{"formula": "monoclinic PdCoB2", "sg": "P2_1/c", "xc": "PET-OMat-S (machine-learned potential)", "unit cell volume (16 atoms) [Å³]": 146.8}
{"formula": "tetragonal Hg8SeTe7", "sg": "P-42m", "xc": "PET-MAD-S 1.6 (machine-learned potential)", "unit cell volume [Å³]": 557.0, "number of formula units Z": 1, "volume per atom [Å³]": 34.81}